Crystal; Space group; System; Functional; Remark; Result
AgEu₂Si₃; Fddd; -; r2SCAN; -; "average Eu Bader charge 1.34 e; average Ag Bader charge -0.71 e; average Si Bader charge -0.66 e"
Al₂InAs₃; Cc; O substitutional on As (O_As), at (0.14, 0.09, 0.39) on Wyckoff site 4a, growth optimized to form this defect; r2SCAN+rVV10 with HSE06 band edges; -; midgap formation energy 2.51 eV
RbBS₃; P2₁/c; As substitutional on S (As_S), site 4e, (x, y, z) = (0.43, 0.68, 0.67), μ limit with the lowest defect E_form; r2SCAN with HSE06 band edges; -; "formation energy (charge +1, Fermi level at VBM) 0.59 eV; formation energy (charge 0, Fermi level at VBM) 1.41 eV; formation energy (charge -1, Fermi level at VBM) 2.78 eV"
Sc3Ir2Sn3; P-62m; -; r2SCAN; -; "Vzz(Sc) 4.97 ×10²¹ V/m²; η of the EFG at Sc 0.50; modulus of the scandium nuclear quadrupole coupling e²Qq/h 26.4 MHz; highest nuclear quadrupole resonance frequency of scandium 5.52 MHz; Vzz(Sn) -13.5 ×10²¹ V/m²; η of the EFG at Sn 0.15"
Sr₅Si₂P; I4/mcm; -; r2SCAN; -; "average Sr Bader charge 1.26 e; average Si Bader charge -1.89 e; average P Bader charge -2.17 e"
VPO5; P4/nmm; -; rVV10; without LO-TO splitting; top zone-centre optical mode 1059 cm⁻¹
Sr2MnFeO6; Fm-3m; -; r2SCAN+U; -; "interband imaginary permittivity ε″ at 0.5 eV 16; interband imaginary permittivity ε″ at 0.75 eV 5.0; interband imaginary permittivity ε″ at 1 eV 2.4; interband imaginary permittivity ε″ at 1.25 eV 2.5; interband imaginary permittivity ε″ at 1.5 eV 1.7; interband imaginary permittivity ε″ at 2 eV 1.1"
Bi3In3S8; R-3m; holes; HSE06 + spin-orbit coupling; -; "thermopower at room temperature for a doping level of 1e+18 cm⁻³ -4 uV/K; thermopower at room temperature for a doping level of 1e+19 cm⁻³ -4 uV/K; thermopower at room temperature for a doping level of 1e+20 cm⁻³ -4 uV/K; thermopower at room temperature for a doping level of 1e+21 cm⁻³ -4 uV/K"
chalcopyrite Ga₀.₅Al₀.₅N; -; -; r2SCAN shifted to the HSE06 gap; -; "threshold energy for direct absorption of 1 per micrometer 4.26 eV; calculated offset of the absorption onset above the band gap 0.03 eV; threshold energy for direct absorption of 10 per micrometer 5.07 eV; direct optical absorption coefficient α at λ = 589 nm 0.00 per μm; photovoltaic efficiency limit of a 0.5 μm film from direct optical transitions 0.0 %"
SnCuPd₄Sc₂; R3̄m; -; r2SCAN; -; "σ_abs/V for a small spherical nanoparticle in water at λ = 400–700 nm 20 μm²/μm³; σ_abs/V for a small spherical nanoparticle in water at λ = 700–1350 nm 6.3 μm²/μm³"
PbSnLi₂Br₆; Pm; -; r2SCAN; -; "harmonic average of the effective mass of holes over crystal directions 2.237 m0; highest Γ-point phonon frequency of the simulation cell 335.1 cm⁻¹; enthalpy of mixing ΔH_mix from the P21/m end members LiSnBr₃ and LiPbBr₃ 0.548 meV/atom"
Ag2Ga2Se3S; C2; electrons; HSE06 + spin-orbit coupling; -; "thermopower at 900 K for a doping level of 1e+18 cm⁻³ -392 uV/K; thermopower at 900 K for a doping level of 1e+19 cm⁻³ -204 uV/K; thermopower at 900 K for a doping level of 1e+20 cm⁻³ -71 uV/K"